{"compound": "RbTlGeOSeS", "space_group": "No. 12", "method": "r2SCAN+rVV10", "heat of formation [eV per atom]": -1.10}
{"compound": "BaLa₂F₈ (barium lanthanum fluoride)", "space_group": "No. 123", "method": "r²SCAN", "heat of formation [eV per atom]": -4.33}
{"compound": "Ca₃Al₂Ge₃ (calcium aluminum germanide)", "space_group": "No. 63", "method": "r²SCAN", "heat of formation [eV per atom]": -0.57}
{"compound": "Ti₂PdTe₃Se₃", "space_group": "No. 146", "method": "r2SCAN+rVV10", "heat of formation [eV per atom]": -0.81}
{"compound": "BaPdIn", "space_group": "Pbcm", "method": "r²SCAN", "heat of formation [eV per atom]": -0.65}
{"compound": "PuOs2Ge2", "space_group": "I4/mmm", "method": "GGA-PBEsol", "heat of formation [eV per atom]": -0.27}
{"compound": "MnAu3Al2", "space_group": "Cmmm", "method": "r²SCAN", "heat of formation [eV per atom]": -0.33}
{"compound": "Ti₃NiAl₃Si₂ (titanium nickel aluminum silicide)", "space_group": "No. 189", "method": "r²SCAN", "heat of formation [eV per atom]": -0.60}